Calculated properties

Crystal & Symmetry & Case & Method & Remark & Result \\
\hline
monoclinic C$_6$H$_4$BrNO & #14 & - & r2SCAN+rVV10 & - & elastic constant C$_{44}$ 2.1 GPa; elastic constant C$_{55}$ 1.7 GPa; elastic constant C$_{66}$ 7.3 GPa; elastic constant C$_{15}$ 1.5 GPa; elastic constant C$_{25}$ 0.0 GPa; elastic constant C$_{35}$ -0.4 GPa \\
rhombohedral Na$_2$HgGeBr$_6$ & #146 & - & r2SCAN+rVV10 & - & electron effective mass m* 1.40 m_0 \\
tetragonal MgHgZn$_2$Se$_4$ & #121 & Zn-on-Mg antisite (Zn$_{\mathrm{Mg}}$), in the growth limit that most favours this defect & r2SCAN+rVV10 with HSE06 band edges & - & E$_{form}$ at the VBM (q = +2) 0.34 eV; E$_{form}$ at the VBM (q = 0) -0.06 eV \\
BaZn2As2 & P-3m1 & - & r²SCAN & - & 4p-projected electron count per As site in the occupied bands 4.8; normalized first moment of the occupied As 4p projected density of states about the VBM -2.46 eV \\
Pnma YAlO3(100) on Fm-3m TbN(100) & - & - & r2SCAN+rVV10 & - & work of separation (WoS) 0.99 J m-2; minimum interfacial distance 2.42 angstrom; dipole-induced potential shift at the interface 0.20 eV \\
rhombohedral TiGeO$_3$ & #148 & - & r2SCAN+U+rVV10 & - & electron effective mass m* 2.10 m_0 \\
amorphous silicon aluminum oxynitride (Si$_{0.8}$Al$_{0.2}$O$_{0.797}$N$_{0.735}$) & - & - & r2SCAN+rVV10 & a learned potential made the glass & ion-clamped dielectric constant 3.18; static dielectric constant (electronic + ionic) 6.87 \\
In(IO3)2(OH)·H2O & P-1 & - & r2SCAN+rVV10 & - & n-type DOS effective mass 2.5 m_0; effective density of states at the conduction band edge at 300 K 9.7e+19 per cm³; energy distance from the lowest conduction band to the next 0.00 eV; hole effective mass m$_p$* 7.7 m_0; hole density-of-states effective mass 8.6 m_0; effective valence band density of states (300 K) 6.4e+20 per cm³ \\
cubic MgF$_2$ (magnesium difluoride) & #205 & p-type carriers & r2SCAN+SOC & The holes are so heavy that they may hop rather than move in bands, which the calculation assumes & maximum S²σ/τ at 300 K 21 ×10¹⁰ W/(m K² s); maximum S²σ/τ at 600 K 30 ×10¹⁰ W/(m K² s); maximum S²σ/τ at 900 K 30 ×10¹⁰ W/(m K² s) \\
Bi2S3 & C2/m & - & r2SCAN+rVV10 and r2SCAN & - & averaged LO-phonon energy E$_{LO}$ 28 meV \\
monoclinic Ca$_2$Ta$_2$O$_7$ (calcium pyrotantalate) & #12 & native O interstitial (O$_{\mathrm{i}}$) & HSE & - & (+2/+1) thermodynamic transition level above the valence band edge 0.32 eV; (+2/+1) thermodynamic transition level below the conduction band edge 5.93 eV; (+1/0) thermodynamic transition level above the valence band edge 0.95 eV; (+1/0) thermodynamic transition level below the conduction band edge 5.30 eV; (0/-1) thermodynamic transition level above the valence band edge 3.38 eV; (0/-1) thermodynamic transition level below the conduction band edge 2.87 eV \\
monoclinic Bi$_2$Mo$_3$Te$_3$ & #12 & (20$\bar{1}$) surface & r2SCAN+rVV10 & - & surface IP 4.44 eV \\